- CdBeTe2 [I-42d], Al at the Be position, in the growth that favours it most: r2SCAN+rVV10 with HSE06 band edges formation energy with Fermi level in mid gap 0.43 eV
- Al2GeTe [I-42d]: a photovoltaic cell's simulation (drift-diffusion, with HSE06's gap and AMSET on r2SCAN's bands) cell efficiency in sunlight 6.71 %, fill factor in sunlight 77 %, short-circuit current per watt in sunlight 116 mA/W, open-circuit voltage in sunlight 0.75 V
- Bi2CuF12 [P-1]: HSE06 sizes of the largest moments within atomic spheres (Cu) 0.84 μB
- pyrite-type ZnSe2 [Pa-3]: r2SCAN gap slope with pressure 7.6 meV/GPa, calculated gap slope with log volume -0.51 eV, calculated least direct gap slope with log volume 3.42 eV, hydrostatic bulk modulus 66.5 GPa
- Ca4SiN4 [P2_1/c], holes: r2SCAN+SOC (remark: The holes are so heavy that they may hop rather than move in bands, which the calculation assumes) Seebeck coefficient at 600 K (doping 1e+18 per cm³) 763 μV/K, Seebeck coefficient at 600 K (doping 1e+19 per cm³) 565 μV/K, Seebeck coefficient at 600 K (doping 1e+20 per cm³) 367 μV/K, Seebeck coefficient at 600 K (doping 1e+21 per cm³) 172 μV/K
- RbTe2F9 [P-1]: r2SCAN+rVV10 energy above hull 0.0 meV/atom, cohesive energy 3.63 eV/atom, density 4.41 g/cm³, formation energy with spin-orbit coupling -2.466 eV/atom
- 3C-SiC [F-43m], Cl on C's site, in the growth that favours it most: r2SCAN with HSE06 band edges (remark: further charges may be stable) formation energy with Fermi level in mid gap 4.54 eV
- Ti2Ta3Ge3 [P6_3/mcm]: r2SCAN interband ε2 (0.5 eV) 60, interband ε2 (0.75 eV) 38, interband ε2 (1 eV) 27, interband ε2 (1.25 eV) 21, interband ε2 (1.5 eV) 18, interband ε2 (2 eV) 22
- Mg14CoCrO16 [P4/mmm]: r2SCAN+U magnetisation 0.23 T, spin polarisation at Fermi level -58 %
- Sc2ZrZn2 [Cmcm]: r2SCAN site moments (Zr) 0.07 μB
- V12AuGa3 [Pmmm]: r2SCAN magnetic moment 0.00 μB/atom
- CaCo2P2 [I4/mmm]: PBEsol current weighted mean free path at 300 K 8.1 nm, currents spin polarisation towards the majority -21 %
- Ni2Ge3O8 [C2/m]: r2SCAN+U Neel temperature 9.4 K, mean field temperature 20 K, Curie Weiss temperature 2.9 K, magnon bandwidth 9.4 meV, fastest magnon speed 2.0 km/s, slowest magnon speed 0.31 km/s
- NaAgSbBr6 [P312]: r2SCAN+rVV10 magnetisation 0.030 T, spin polarisation at Fermi level -15 %
- SbNS2F6 [C2/m], Sb-121 Moessbauer spectrometry: r2SCAN+rVV10 isomer shift against InSb (Sb) 9.91 mm/s, quadrupole coupling (Sb) 0.45 mm/s, field gradient Vzz (Sb) -1.03 ×10²¹ V/m², field gradient's asymmetry (Sb) 0.53
- YZnAl [Pnma]: r2SCAN electrons per atom (filled shells, Y 4d) 2.3, band centre from the Fermi level (filled shells, Y 4d) -2.01 eV, electrons per atom (filled shells, Zn 3d) 9.9, band centre from the Fermi level (filled shells, Zn 3d) -7.42 eV, electrons per atom (filled shells, Al 3p) 2.8, band centre from the Fermi level (filled shells, Al 3p) -2.23 eV
- SrCuSn3 [Cmcm]: r2SCAN states at Fermi level with spin-orbit coupling 0.32 per eV per atom
- RaH2Br4 [Fdd2]: r2SCAN+rVV10 calculated band gap 4.55 eV
- ScSi contact to Si(111), with interfacial Er: r2SCAN with HSE06 band edges (remark: this method failed its lab check; 4f levels left out) electron barrier 0.40 eV, hole barrier 0.72 eV
- CsNaPtSb2 [Cmcm]: HSE06 calculated band gap 1.00 eV
- Dy3PdIn5 [P-62m]: r2SCAN volume 24.5 Å³/atom
- Sr2Fe2Ge2C [C2/m]: r2SCAN shear modulus 31.3 GPa, Young's modulus 77.1 GPa, Poisson ratio 0.23, density 5.34 g/cm³, hydrostatic bulk modulus 41.7 GPa, universal anisotropy index 3.5
- (010)-oriented La2Al4O9 surface [Pbam], terminated by La over 2 O and Al, from the bulk band edges: HSE06 surface electron affinity -0.47 eV
- SrMgGe2O6 [C2/c]: r2SCAN nearest neighbours (Ge–O) 1.72 Å, nearest neighbours (Mg–O) 2.07 Å, nearest neighbours (Sr–O) 2.52 Å